Calculated properties

formula, symmetry, method, result
TlAg2AsSe4, I-42m, r²SCAN+rVV10, cell volume 413.8 Å³; number of atoms in the cell 16
Ba2ZrSnO6, Fm-3m, GGA-PBEsol, cell volume V 571.1 Å³; number of atoms in the cell 40